Calculated properties

Y2SnSe [R-3m]
functional: DFT-PBEsol
cell volume (hexagonal axes, Z = 3): 312.1 Å³
volume per atom: 26.00 Å³

Ba3Mg3Au6Zn2Cd [C2]
functional: SevenNet-l3i5 (machine-learned potential)
volume of the unit cell (30 atoms): 768.6 Å³
volume per atom: 25.62 Å³

MoSSe [Cm]
functional: PET-OMAD-S+D3(BJ) (machine-learned potential)
unit cell volume: 313.8 Å³
number of atoms in the cell: 18
volume per atom: 17.43 Å³

Mn12P7 [P-6]
functional: DFT-r2SCAN
volume of the conventional unit cell (Z = 1): 230.1 Å³

CoFe2O4 [Imma]
functional: r2SCAN0
volume of the unit cell (Z = 4): 290.6 Å³

iridium(IV) sulfide [Pnma]
functional: r2SCAN+rVV10
unit cell volume: 399.4 Å³
number of formula units Z: 8
volume per atom: 16.64 Å³

Y4CoGa3 [Pmm2]
functional: DFT-r2SCAN
unit cell volume (Z = 1): 185.1 Å³

Ba3Ta2O7 [I4/mmm]
functional: DFT-r2SCAN
volume of the conventional unit cell (Z = 2): 361.2 Å³
volume per atom: 15.05 Å³

ordered PbTe0.5S0.5 [C2/m]
functional: DFT-PBEsol
volume of the conventional unit cell (8 atoms): 234.7 Å³
volume per atom: 29.33 Å³

ordered Sr0.5Ca0.5Sn [Pmma]
functional: DFT-r2SCAN
conventional cell volume (8 atoms): 261.7 Å³

Sr8BiSb3O2 [Amm2]
functional: DFT-PBEsol
volume of the conventional unit cell (28 atoms): 845.4 Å³
volume per atom: 30.19 Å³

MnPb [P213]
functional: PET-OMat-S (machine-learned potential)
unit cell volume (8 atoms): 171.0 Å³

LuGa3O6 [C2/c]
functional: DFT-r2SCAN
volume of the unit cell: 458.8 Å³
number of formula units Z: 4

In15IrV15AsO64 [P1]
functional: DFT-r2SCAN
unit cell volume: 1054 Å³
number of formula units Z: 1
volume per atom: 10.98 Å³

CsBaI3 [Pnma]
functional: r2SCAN+rVV10
volume of the conventional unit cell (20 atoms): 952.2 Å³

Mg2Hf2Pt4SbAs3 [C2]
functional: optPBE-vdW
conventional cell volume (24 atoms): 489.2 Å³

α-Sn [Fd-3m]
functional: DFT-PBE
cell volume: 292.2 Å³
number of atoms in the cell: 8
volume per atom: 36.52 Å³

Li8SO3 [Pm-3m]
functional: PET-OMat-S+D3(BJ) (machine-learned potential)
conventional cell volume: 111.8 Å³
number of formula units Z: 1

aluminium tantalate [I41md]
functional: SevenNet-0 (machine-learned potential)
cell volume V (Z = 4): 254.0 Å³

RbCdInIBr5 [P1]
functional: DFT-r2SCAN
conventional cell volume: 344.0 Å³
number of formula units Z: 1

Sc3IrC4 [C2/m]
functional: DFT-r2SCAN
volume of the unit cell (Z = 4): 371.5 Å³

B4NP2As [P3m1]
functional: optB88-vdW
volume of the conventional unit cell (8 atoms): 87.61 Å³

La6AlSn [P4/mmm]
functional: DFT-r2SCAN
volume of the conventional unit cell (8 atoms): 253.6 Å³

GeAs4STe6 [P-3m1]
functional: DFT (LDA)
cell volume V: 303.2 Å³
number of formula units Z: 1

Ta2W3Pb [Cmmm]
functional: PET-OMAD-S (machine-learned potential)
volume of the unit cell (Z = 2): 207.8 Å³
volume per atom: 17.32 Å³

Cu2AuAl2 [C2/m]
functional: DFT-r2SCAN
unit-cell volume (Z = 2): 138.7 Å³

MgCd3Ta2Pd18 [I4mm]
functional: DFT-r2SCAN
unit-cell volume: 747.5 Å³
number of formula units Z: 2

WMoTe4 [Pmmn]
functional: rVV10
unit cell volume: 319.4 Å³
number of formula units Z: 2
volume per atom: 26.61 Å³

molybdenum(VI) oxide-II [P21/m]
functional: r2SCAN+rVV10
volume of the unit cell (Z = 2): 98.41 Å³

Sc3RhIn3Si2 [P-62m]
functional: AM05
cell volume V (Z = 1): 169.8 Å³

Au2SiTe3 [Cc]
functional: r2SCAN+rVV10
volume of the conventional unit cell (24 atoms): 668.2 Å³
volume per atom: 27.84 Å³

Hf2VS2Se4 [Cm]
functional: r2SCAN+D3(BJ)
volume of the unit cell: 407.5 Å³
number of formula units Z: 2